Calculated properties

[OFR2] CaY2O4 (Fd-3m): conventional cell volume = 870.3 Å³, number of atoms in the cell = 56
[r2SCAN+rVV10] monoclinic Cu₂HgSiSe₂S₂ (#5): conventional cell volume (Z = 2) = 328.0 Å³
[DFT-r2SCAN] orthorhombic La₄NiN (lanthanum nickel nitride) (#63): conventional cell volume = 632.4 Å³, number of formula units Z = 4, volume per atom = 26.35 Å³
[SevenNet-l3i5 (machine-learned potential)] orthorhombic intermetallic VIrRhCo (#47): conventional cell volume (Z = 1) = 52.43 Å³